Calculated properties

crystal, space group, system, theory, remark, result
tetragonal RuRh₂H₈, P4/mmm, -, isotropic Eliashberg theory in r2SCAN, -, superconducting temperature by isotropic Eliashberg theory in r2SCAN 0.0 K
cubic TiTaRu₂, Fm3̄m, "(1 1 0) facet, slab thickness = 8.8 Å", PBE, doubtful: it includes the strain energy of another functional's geometry, surface energy 2.2 J/m2